First-principles data

- Rh2ZrGa (Fm-3m): r²SCAN hull distance 40 meV atom⁻¹, E_coh per atom 5.76 eV/atom, density of states at the Fermi energy 0.79 per eV per atom, bare electronic specific heat coefficient γ 7.48 mJ/(mol K²), density 9.79 g/cc
- Ir3Ge (I4/mcm): r²SCAN hull distance 71 meV atom⁻¹, E_coh per atom 6.41 eV/atom, density of states at the Fermi energy 0.58 per eV per atom, bare electronic specific heat coefficient γ 5.44 mJ/(mol K²), density 18.89 g/cc, ΔH_f (incl. SOC) -0.078 eV/atom
- Cu₂S₂SeSn (C2/m): PBEsol+DMFT Sommerfeld coefficient 8.166 mJ/(mol K²)
- BiInO₆Te (P-31c): r²SCAN S_vib at 50 K 19.8 J/(mol K), S_vib at 100 K 57.6 J/(mol K), S_vib at 200 K 131.4 J/(mol K), S_vib at 298 K 194.4 J/(mol K), S_vib at 600 K 330.3 J/(mol K), S_vib at 1000 K 440.1 J/(mol K)
- HfS₃Se₃V₂ (P3m1), in the HfSn₂S₃Se₃ lattice: PBEsol+DMFT Sommerfeld coefficient 118.98 mJ/(mol K²)
- Ni₄SnZn (C2/m): r²SCAN hull distance 104 meV atom⁻¹, E_coh per atom 3.96 eV/atom, density of states at the Fermi energy 0.62 per eV per atom, bare electronic specific heat coefficient γ 8.70 mJ/(mol K²), density 9.39 g/cc, ΔH_f (incl. SOC) -0.070 eV/atom
- (CaO)₀.₅₀₄(Al₂O₃)₀.₂₇₃(BaO)₀.₀₉₂(Y₂O₃)₀.₀₂₂(B₂O₃)₀.₀₄₈(MgO)₀.₀₆₂ glass: r2SCAN+rVV10 (remark: a learned potential made the glass) phonon entropy at 300 K 2.19 k_B per atom, zero point energy E_ZP 77.2 meV atom⁻¹
- Ba3GdRu2O9 (P63/mmc): r²SCAN C_V at 50 K 80 J/(mol K), C_V at 100 K 165 J/(mol K), C_V at 200 K 262 J/(mol K), C_V at 298 K 309 J/(mol K), C_V at 600 K 354 J/(mol K), C_V at 1000 K 366 J/(mol K)
- AsO₆PtSr (P312): r²SCAN hull distance 61 meV atom⁻¹, E_coh per atom 4.59 eV/atom, density of states at the Fermi energy 0.35 per eV per atom, bare electronic specific heat coefficient γ 7.38 mJ/(mol K²), density 6.27 g/cc, ΔH_f (incl. SOC) -1.557 eV/atom
- LaNi₂Zn₅ (Immm): r²SCAN hull distance 54 meV atom⁻¹, E_coh per atom 2.86 eV/atom, density of states at the Fermi energy 0.52 per eV per atom, bare electronic specific heat coefficient γ 9.84 mJ/(mol K²), density 7.45 g/cc
- O₇Ru₂W (P2₁): PET-OMat, harmonic, on a structure that the potential relaxed and DFT didn't MLIP ratio of the top to the bottom of the first phonon gap (1 if gapless) 1.05, zero-point energy from a machine-learned potential 72.5 meV atom⁻¹, MLIP vibrational entropy S_vib at 298 K 169 J/(mol K)
- As₂InSr₂ (Cmc2₁): r2SCAN+rVV10 hull distance 127 meV atom⁻¹, E_coh per atom 3.55 eV/atom, density of states at the Fermi energy 0.25 per eV per atom, bare electronic specific heat coefficient γ 2.90 mJ/(mol K²), density 4.81 g/cc